First-principles data

r2SCAN+U run on CaTaMoO6 (P2_1) finished: volume = 12.8 Å³/atom
DFT-PBE run on GdB12 (Fm-3m) finished: formation energy = -0.24 eV/atom
DFT-PBE run on ordered Ge0.75Si0.25O2 (P2/m) finished: hole mass (harmonic mean over directions) = 1.328 m_e, shear modulus (Hill average) = 138.0 GPa, Young's modulus (Hill average) = 341.9 GPa, Poisson's ratio (Hill average) = 0.238, longitudinal speed of sound in a polycrystal = 8.502 km/s, transverse speed of sound in a polycrystal = 4.982 km/s
a study of an altermagnet's splitting in HSE06 (with r2SCAN+U's k-mesh correction) run on CoPO4·H2O (C2/c) (remark: from a coarse k-mesh) finished: mean altermagnetic splitting in HSE06 = 0.055 eV